Calculated properties

Compound & Space group & Functional & Result \\
\hline
orthorhombic Pb2GaSbS5 & Cmc2_1 & DFT (r2SCAN) & unit cell volume 875.2 Å³; number of atoms in the cell 36 \\
trigonal PtTe2 (platinum ditelluride) & P-3m1 & DFT (LDA) & conventional cell volume (Z = 1) 72.60 Å³ \\
orthorhombic LaBiO2Se & Amm2 & DFT (r2SCAN) & volume of the unit cell 402.4 Å³; number of atoms in the cell 20 \\
RuCoNiAl3 & P3m1 & PET-OMat-S (machine-learned potential) & volume of the unit cell 74.46 Å³; number of formula units Z 1; volume per atom 12.41 Å³ \\